Calculated properties

CoCrO3 in R-3 was studied in r2SCAN+U, where its largest local moment equals 2.36 μ_B, its saturation magnetization equals 0.00 T and its ferromagnetic stabilization energy relative to the lowest competing magnetic order equals -49.4 meV per magnetic atom.
When Hg3O2(SO4) (schuetteite, P3121) is measured, the density is 8.36 g/cm³ (calculated from cell, X-ray cell). Hg3O2(SO4) in P-1 was studied in r2SCAN+rVV10, where its crystallographic density D_x equals 8.59 g/cm³, its signed distance to the hull of all other phases (positive above) equals -43 meV atom⁻¹ and its cohesive energy equals 3.18 eV per atom.
Within PBEsol+DMFT at 600 K with a fixed double counting, NbCo7 in Fm-3m (double counting: fixed, kelvin: 600) is found to have a relative DMFT spectral weight of the magnetic ions at the poorer gap edge (taken as 0 for no gap or a gap set by a wide band) of 0.0 % and a DMFT lasting moment m averaged over the Co sites of 0.5 μ_B.
Mn3FeF10 in P-1, triclinic was studied in DFT (PBE), where its formation energy per atom equals -2.34 eV per atom.
NbTaC2(110) surface in P4/mmm, tetragonal (6.7 Å thin film) was studied in DFT (PBEsol), where its electronic DOS in a window of about ±0.2 eV centered on the Fermi energy equals 0.403 states/eV per atom.
Within r2SCAN meta-GGA, CaMg2Pt2 in I4/mmm is found to have a crystallographic density D_x of 7.78 g/cm³, a signed distance to the hull of all other phases (positive above) of 44 meV atom⁻¹, a cohesive energy of 4.22 eV per atom and a D(E_F) of 0.34 per eV per atom.
Within PET-OMAD-S (machine-learned potential), Na2IBr in P4/mmm, tetragonal is found to have a compression modulus of 18 GPa.
Within vdW-DF3-opt2, Zn2PtTe2I4 in P-3m1, trigonal is found to have a crystallographic density D_x of 6.67 g/cm³ and a signed distance to the hull of all other phases (positive above) of 81 meV atom⁻¹.
Within r2SCAN meta-GGA, Rb2Sr(CO3)2 in R-3m, rhombohedral is found to have a static dielectric constant ε_0 of 6.4.
Ba2Pt4Sb2S in P-3m1, trigonal (wavelength: 633, thickness: 10) was studied in DFT (PBEsol), where its lowest principal plasma energy equals 0.31 eV, its second-highest principal plasma energy divided by the highest equals 1, its spectral reflectance at 633 nm equals 47 %, its −Re(ε)/Im(ε) at a wavelength of 633 nm equals 0.03, its lightness L* equals 70 and its redness (a*) equals 2.
Within r2SCAN+D4, CaLa3 in Pm-3m is found to have a volume of 38.0 A^3/atom.
Within G0W0 with the Bethe-Salpeter equation (from r2SCAN), Cs2CaH4 in I4/mmm, tetragonal is found to have a computed G0W0+BSE optical gap of 4.76 eV, an energy of the lowest-lying direct excitonic state at the G₀W₀+BSE level of 4.78 eV and a computed exciton binding energy E_b accounted for in the optical band gap of 0.84 eV.
Within r2SCAN+rVV10, TiSnF8 in P4/mmm is found to have a magnetic moment per atom of 0.00 μB per atom.
Within r2SCAN meta-GGA, Ti(SeO3)2 in P21/c, monoclinic is found to have a magnetic moment per atom of 0.00 μB per atom.
Within r2SCAN meta-GGA, CsIn4As2 in I4/mmm, tetragonal is found to have a crystallographic density D_x of 5.19 g/cm³, a signed distance to the hull of all other phases (positive above) of 65 meV atom⁻¹ and a D(E_F) of 0.39 per eV per atom.
Within r2SCAN+rVV10, NaMgBi in P4/nmm is found to have a volume of 28.4 A^3/atom.